Simulation summary

With HSE06+D3, we obtain for SnHgRb2Te4 (#121) a cell volume (Z = 2) of 538.1 Å³ and a volume per atom of 33.63 Å³.
With r2SCAN+SOC, we obtain for Na2Zn2GeSn (#187) a volume of the unit cell of 125.7 Å³ and a number of atoms in the cell of 6.
Calculations on ReV7 (#139) with GGA-PBEsol yield a unit-cell volume of 209.2 Å³ and a number of atoms in the cell of 16.
Calculations on Fe2Ni (P-3m1) with r²SCAN yield a unit cell volume (3 atoms) of 34.59 Å³.
With HSE06+D3(BJ), we obtain for Li4H16As3PC4O12 (P1) (remark: doubtful: the cell isn't fully relaxed) a conventional cell volume of 404.6 Å³ and a number of atoms in the cell of 40.
Calculations on Y4PS3 (#221) with PET-OMAD-S (machine-learned potential) yield a volume of the unit cell of 165.9 Å³ and a number of formula units Z of 1.
Calculations on CdCa2AsSb (#36) with optPBE-vdW yield a unit cell volume (Z = 4) of 568.8 Å³.
Calculations on L12 NiPt3 with MACE-MPA-0 (machine-learned potential) yield a unit-cell volume (Z = 1) of 58.49 Å³.